First-principles data

r2SCAN predicts that the rubidium titanium fluoride Rb3TiF8 [#63] has a Rb 4p orbital occupancy per atom of 6.0, a band center ε_4p − E_VBM of occupied Rb states of -6.91 eV, a Ti 3d orbital occupancy per atom of 1.7, a band center ε_3d − E_VBM of occupied Ti states of -2.86 eV, a F 2p orbital occupancy per atom of 5.6 and a band center ε_2p − E_VBM of occupied F states of -1.56 eV.
r²SCAN+U gives CrWO4 [Cmmm] an atomic volume of 10.7 Å³/atom.
r²SCAN shifted to the HSE06 gap + SOC gives PoRb4Se [#123] a calculated absorption edge offset above Eg of 0.27 eV, a lowest photon energy with direct absorption coefficient α_dir ≥ 10 μm⁻¹ of 2.99 eV, an α_dir(589 nm) of 1.3 per μm and an ideal solar cell efficiency for a 0.5 μm thick absorber with direct absorption only of 21.0 %.
SevenNet-l3i5 (machine-learned potential) predicts that Sr3Ga3Ge2SbO14 [P321] (+3% biaxial strain in the (0001) plane, other dimensions held) has an E(ε) − E(0) of 14.84 meV atom⁻¹ and a direction-averaged in-plane stress σip (positive for tension) of 5.316 GPa.